Computed values

Q: What does DFT (r2SCAN) give for a self-trapped hole (STH) in dmitryivanovite (monocalcium aluminate)?
A: The stabilisation energy of the self-trapped state is 1.37 eV, the level energy relative to the VBM (E − E_VBM) is 3.14 eV and the lattice distortion energy is 1.77 eV.

Q: What does r²SCAN+rVV10 give for a self-trapped hole in Rb2Se2 (space group P-62m)?
A: The stabilisation energy of the self-trapped state is 0.23 eV, the level energy relative to the VBM (E − E_VBM) is 0.67 eV, the lattice distortion energy is 0.44 eV and the migration barrier is 0.11 eV.

Q: What does r²SCAN+rVV10 give for a self-localized electron in TeOF2 (space group P2_1)?
A: The stabilisation energy of the self-trapped state is 1.35 eV, the trap level below the conduction band edge is 3.50 eV, the lattice distortion energy is 2.15 eV and the migration barrier is 0.74 eV.

Q: What does r²SCAN+rVV10 give for a self-localized electron in Al2Sr5Sb6 (space group Pnma)?
A: The stabilisation energy of the self-trapped state is 0.02 eV, the trap level below the conduction band edge is 0.27 eV and the lattice distortion energy is 0.25 eV.

Task: estimate the r²SCAN+rVV10 result for a self-trapped hole (STH) in Zn2CaSb2 (space group P-3m1) (remark: no self-trapped carrier was found).
Answer: stabilisation energy of the self-trapped state 0.00 eV

Task: estimate the DFT (r2SCAN) result for a self-localized electron in Na3SbO3 (space group I-43m) (remark: the carrier may be free).
Answer: stabilisation energy of the self-trapped state 0.51 eV, trap level below the conduction band edge 1.26 eV and lattice distortion energy 0.75 eV

Task: estimate the DFT (r2SCAN) result for a self-trapped hole in KSnO(PO4) (space group Pna21).
Answer: stabilisation energy of the self-trapped state 1.09 eV, level energy relative to the VBM (E − E_VBM) 2.51 eV, lattice distortion energy 1.42 eV and migration barrier 0.47 eV

Task: estimate the DFT (r2SCAN) result for a self-localized electron in SnAlSbO6 (space group P-31c) (remark: no self-trapped carrier was found).
Answer: stabilisation energy of the self-trapped state 0.00 eV

Q: What does DFT (r2SCAN) give for a self-localized electron in NH4CsF2 (space group Pnma)?
A: The stabilisation energy of the self-trapped state is 0.50 eV, the trap level below the conduction band edge is 6.09 eV and the lattice distortion energy is 5.59 eV.

Task: estimate the r²SCAN+rVV10 result for a self-trapped electron in Ag2CdGeTe3Se (space group Cm) (remark: no self-trapped carrier was found).
Answer: stabilisation energy of the self-trapped state 0.00 eV

Q: What does DFT (r2SCAN) give for a self-trapped electron in TiFeRuSi (space group F-43m) (remark: no self-trapped carrier was found)?
A: The stabilisation energy of the self-trapped state is 0.00 eV.

Task: estimate the DFT (r2SCAN) result for a self-trapped electron in PbTiO3 (space group C2/c).
Answer: stabilisation energy of the self-trapped state 0.45 eV, trap level below the conduction band edge 1.21 eV, lattice distortion energy 0.76 eV and migration barrier 0.03 eV